Computed values

DSH run on tetragonal scheelite BVO (space group I4_1/a), +1.6% biaxial strain in the (001) plane finished: theoretical E_gap = 4.1 eV
DFT (r2SCAN) run on Mg4AgGa2 (space group Cmmm) finished: ε′(633 nm) = -10, ε2 at 633 nm = 26
DFT (r2SCAN) run on silver hexafluorotantalate (space group P4_2/mcm) finished: theoretical spin-orbit-corrected direct band-gap energy = 3.84 eV
DFT (r2SCAN) run on La2Pd2SbP (space group P-6m2) finished: imaginary part of the interband dielectric function at 0.5 eV = 1.3, imaginary part of the interband dielectric function at 0.75 eV = 2.2, imaginary part of the interband dielectric function at 1 eV = 3.0, imaginary part of the interband dielectric function at 1.25 eV = 12, imaginary part of the interband dielectric function at 1.5 eV = 23, imaginary part of the interband dielectric function at 2 eV = 17
DFT (r2SCAN) run on AuIrS2 (space group C2/c) finished: hole effective mass at 4° from the c axis = 0.23 mₑ, hole effective mass along the b axis = 2.4 mₑ, hole effective mass at 4° from the normal to the bc plane = 4.3 mₑ
DFT-PBEsol run on Ga5AlN2P4 (space group P3m1), +0.8% biaxial strain in the (11-20) plane finished: wavenumber of the lowest-lying optical phonon at the Brillouin zone centre (negative if imaginary) = 49.65 cm-1
DFT (r2SCAN) run on L12 yttrium trialuminide finished: D_calc = 3.69 g/cc, signed distance to the hull of all other phases (positive above) = 29 meV per atom, E_coh = 4.16 eV per atom, density of states at the Fermi energy = 0.27 per eV per atom; vs measured: YAl3 (phase not stated): density 3.613 g/cm³ (X-ray density)
hybrid DFT (HSE06) run on Ba3BAsS7 (space group Pnma) finished: theoretical E_gap = 2.5 eV
DFT (r2SCAN) run on Sc4RhPd3 (space group P4/mmm), In substituting for Pd (next to 6 Pd and 8 Sc), 1 in 12 finished: energy of substitution = 1.1 eV
HSE06 with spin–orbit coupling run on Zn0.8125Mg0.1875Se0.1875Te0.8125/GaSb interface on GaSb(110) (remark: this method failed a lab check: barrier for electrons) finished: conduction band lineup (GaSb measured from Zn0.8125Mg0.1875Se0.1875Te0.8125) = -0.288 eV
r²SCAN+U run on Cr2Si2O7 (space group C2/m) finished: electron density-of-states effective mass = 4.0 mₑ, electron effective density of states (Nc) at room temperature = 2e+20 cm^-3, splitting between the lowest CB and the next like-spin CB = 0.11 eV, effective mass of holes = 5.5 mₑ, mdh* = 9.7 mₑ, VB effective density of states at room temperature = 7.6e+20 cm^-3
DFT (r2SCAN) run on Au4Ga3Sn3 (space group P3m1) finished: N_5d(EF) of Au in states/(eV·Au atom) = 0.099, N_4s(EF) of Ga in states/(eV·Ga atom) = 0.13, N_4p(EF) of Ga in states/(eV·Ga atom) = 0.26, N_5s(EF) of Sn in states/(eV·Sn atom) = 0.094, N_5p(EF) of Sn in states/(eV·Sn atom) = 0.37
DFT (r2SCAN) run on Cs3KTc2O8 (space group C2/m) finished: hole effective mass along the b axis = 5.0 mₑ, hole effective mass at 2° from the a axis = 9.0 mₑ, hole effective mass at 2° from the normal to the ab plane = 33 mₑ
r²SCAN+rVV10 shifted to the HSE06 gap run on Rb2NbBr6 (space group I4/mmm) finished: theoretical absorption onset relative to the band gap = 0.27 eV, direct-transition absorption onset at α = 10 × 10⁴ cm⁻¹ = 3.00 eV, coefficient of direct absorption for 589 nm light = 0.16 per μm, ideal solar cell efficiency for a 0.5 μm thick absorber with direct absorption only = 6.3 %
HSE06+D3(BJ) run on ZnHg3P8 (space group C2/m), +1.5% biaxial strain in the (100) plane, other dimensions held finished: theoretical E_gap = 0.0 eV
DFT (r2SCAN) run on KCu2NbS4 (space group Ama2) finished: specific heat cv at 298 K = 0.467 J/g·K